When the CuInO$_2$(11$\bar{2}$0)/InGaP$_2$(100) [zincblende (110)] interface is calculated with r2SCAN+rVV10 with HSE06 band edges, the valence offset (film less substrate) is -0.450 eV and the conduction offset (film less substrate) is -0.544 eV.
When P4/nmm ThOSe(001) on Fdd2 PtF4(100) is calculated with r2SCAN+rVV10 with HSE06 band edges, the valence offset (film less substrate) is 2.10 eV and the conduction offset (film less substrate) is 0.11 eV.
When the In$_2$O$_3$(110)/cubic C(110) interface is calculated with r2SCAN+rVV10 with HSE06 band edges, the valence offset (film less substrate) is -1.11 eV and the conduction offset (film less substrate) is -3.81 eV.
When the InGa$_3$N$_4$(010) [wurtzite (11-20)]/AlGa$_3$N$_4$(010) [wurtzite (11-20)] interface is calculated with r2SCAN+rVV10 with HSE06 band edges, the valence offset (film less substrate) is 0.446 eV and the conduction offset (film less substrate) is -1.10 eV.
When F-43m CuI(100) on F-43m CdSe(100), fit 3 is calculated with r2SCAN+rVV10 with dielectric-dependent hybrid r2SCAN band edges (remark: not checked against measurements), the valence offset (film less substrate) is 1.14 eV and the conduction offset (film less substrate) is 2.33 eV.
We ran r2SCAN+rVV10 with HSE06 band edges on the CsH(100)/SrZrN$_2$(10$\bar{1}$4) interface and found that its valence offset (film less substrate) is -1.58 eV and its conduction offset (film less substrate) is 0.49 eV.
When the BaZrO$_3$(100)/BaF$_2$(110) interface, coincidence cell 2 is calculated with r2SCAN+rVV10 with HSE06 band edges, the valence offset (film less substrate) is 2.12 eV and the conduction offset (film less substrate) is -2.03 eV.
We ran r2SCAN+rVV10 with HSE06 band edges on the CuInTe$_2$(001)/cubic CuI(100) interface, coincidence cell 2 (remark: not checked against measurements) and found that its valence offset (film less substrate) is 0.19 eV and its conduction offset (film less substrate) is -1.53 eV.
When R-3m NaTlO2(10-14) on P4mm BaTiO3(110) is calculated with r2SCAN+rVV10 with HSE06 band edges, the valence offset (film less substrate) is -0.160 eV and the conduction offset (film less substrate) is -1.62 eV.
We ran r2SCAN+rVV10 with HSE06 band edges on the RbTbSe$_2$(10$\bar{1}$4)/monoclinic ZrO$_2$(110) interface (remark: 4f levels left out) and found that its valence offset (film less substrate) is 2.14 eV and its conduction offset (film less substrate) is -0.52 eV.
When the hexagonal Si$_3$N$_4$(10$\bar{1}$0)/CaSnF$_6$(11$\bar{2}$0) interface is calculated with r2SCAN+rVV10 with HSE06 band edges, the valence offset (film less substrate) is 6.16 eV and the conduction offset (film less substrate) is 3.98 eV.
We ran r2SCAN+rVV10 with HSE06 band edges on Fd-3m Ge(111) on R-3c Al2O3(0001) and found that its valence offset (film less substrate) is 3.88 eV and its conduction offset (film less substrate) is -3.64 eV. Measurements on the interface of Ge with Al2O3 find a conduction band offset of 2.1 eV (Al2O3's edge is the higher, film, oxide grown by ALD, internal photoemission).